Calculated properties

When Al6 F34 Na2 Sr7 (space group C2/m) is calculated with r²SCAN + spin-orbit coupling, the hole-band spin splitting is 0.00 meV, the k-linear spin-splitting coefficient of the valence band is 0.00 eV Å, the CB spin splitting is 0.00 meV and the SOC-induced spin-splitting parameter α (conduction band) is 0.00 eV Å.
When Ag3 Bi1 Se3 (space group R3c) is calculated with r²SCAN + spin-orbit coupling, the hole-band spin splitting is 5 meV, the k-linear spin-splitting coefficient of the valence band is 0.24 eV Å and the CB spin splitting is 400 meV.